Simulation summary

Compound & Space group & Functional & Result & experimental value \\
\hline
Sc8Te & I4/mmm & DFT-r2SCAN & spontaneous magnetization 0.013 T; spin polarisation at the Fermi level -11 % & - \\
cubic Sc12Ni6Al & Im-3, cubic & DFT-r2SCAN & spontaneous magnetization 0.071 T; spin polarisation at the Fermi level -23 % & - \\
monoclinic Ba2CuCl6 & P2_1/c, monoclinic & r2SCAN+rVV10 & spontaneous magnetization 0.048 T & - \\
Mn3O4 & I41/amd & r2SCAN+U & spontaneous magnetization 0.00 T; ferromagnetic stabilization energy relative to the lowest competing magnetic order -44 meV per magnetic atom & saturation magnetisation 0.274 T (body-centred tetragonal, 0 K) \\
NaSr2TeO6 & P21/c & DFT-r2SCAN & spontaneous magnetization 0.083 T; spin polarisation at the Fermi level -100 % & - \\
orthorhombic V5Cr & Cmmm, orthorhombic & DFT-r2SCAN & spontaneous magnetization 0.18 T; spin polarisation at the Fermi level 3 % & - \\
NpB12H12 & P1 & DFT-r2SCAN & spontaneous magnetization 0.25 T & - \\
rhombohedral Rb4La3CeO8 & R-3m, rhombohedral & r2SCAN+U & spontaneous magnetization 0.037 T & - \\